First-principles data

[r2SCAN+rVV10 with HSE06 band edges] příbramite (copper antimony diselenide) (No. 62), antisite copper on the antimony sublattice, under the most favorable growth conditions for the defect (remark: further charges may be stable): defect formation energy at mid-gap = 0.22 eV
[r2SCAN with HSE06 band edges] BaNdGaO₄ (No. 19), potassium atom occupying a barium lattice site, under the most favorable growth conditions for the defect: defect formation energy at mid-gap = -0.42 eV
[r2SCAN with HSE06 band edges] CaBiO(CO₃)F (No. 54), antisite fluorine on the oxygen sublattice, 4d site at (0.25, 0, 0.0), at the chemical potential limit giving the lowest defect formation energy (remark: The perfect crystal gains by a distortion that a defect or a carrier set off in another calculation, so it is probably unstable at 0 K, and these numbers are for the undistorted form): defect formation energy at mid-gap = -0.30 eV
[r2SCAN+rVV10 with HSE06 band edges] CaAl2Si2-type BaMg₂As₂, chromium atom occupying a magnesium lattice site, under the most favorable growth conditions for the defect: defect formation energy at mid-gap = 0.81 eV
[r2SCAN with HSE06 band edges] beta-potassium carbonate, calcium atom occupying a potassium lattice site, 4a (0, 0, 0), allowed μi giving the lowest defect ΔHf (remark: further charges may be stable): defect formation energy at mid-gap = 0.18 eV
[r2SCAN with HSE06 band edges] BeSiP₂ (No. 122), oxygen atom occupying a phosphorus lattice site, under the most favorable growth conditions for the defect: defect formation energy at mid-gap = 2.76 eV
[r2SCAN+rVV10 with HSE06 band edges] AgInSeS (Cc), N on S's site, in the growth that favours it most: defect formation energy at mid-gap = 3.45 eV
[r2SCAN+rVV10 with HSE06 band edges] In₃AsSe₆ (No. 2), hydrogen interstitial, under the most favorable growth conditions for the defect: defect formation energy at mid-gap = 1.04 eV
[r2SCAN with HSE06 band edges] Ba2PtZrO6 (Fm-3m), Pt vacancy, in the growth that favours it most (remark: further charges may be stable): defect formation energy at mid-gap = 3.49 eV
[r2SCAN with HSE06 band edges] HgBeSe₂ (No. 33), promethium atom occupying a mercury lattice site, under the most favorable growth conditions for the defect: defect formation energy at mid-gap = 1.27 eV
[r2SCAN with HSE06 band edges] InAl₂P₃ (No. 9), antisite aluminum on the indium sublattice, under the most favorable growth conditions for the defect: defect formation energy at mid-gap = 0.09 eV
[r2SCAN with HSE06 band edges] ordered Zr₀.₅Ti₀.₅O₂ (No. 13), fluorine atom occupying an oxygen lattice site, Wyckoff site 4g, x = 0.24, y = 0.08, z = 0.59, growth conditions minimizing the defect's E_form (remark: further charges may be stable): defect formation energy at mid-gap = -1.21 eV
[r2SCAN+rVV10 with HSE06 band edges] CuCdAlTe₃ (No. 8), vanadium atom occupying a copper lattice site, under the most favorable growth conditions for the defect: defect formation energy at mid-gap = 1.82 eV
[r2SCAN with HSE06 band edges] SrZnAsF (P4/nmm), As vacancy, in the growth that favours it most: defect formation energy at mid-gap = 1.17 eV
[r2SCAN with HSE06 band edges] YBiO₃ (No. 62), nitrogen atom occupying an oxygen lattice site, 8d site (0.18, 0.57, 0.66), growth conditions most favorable to the defect: defect formation energy at mid-gap = 2.65 eV
[r2SCAN with HSE06 band edges] NaLi₃SiO₄ (No. 88), lithium monovacancy, 16f site at (0.0, 0.39, 0.32), most favorable growth conditions for the defect (remark: further charges may be stable): defect formation energy at mid-gap = 0.29 eV